First-principles data

formula	symmetry	method	theoretical maximum energy product [kJ/m³]	spin-only magnetisation [T]
FePd6Te	P4/mmm	r²SCAN + SOC	36	0.43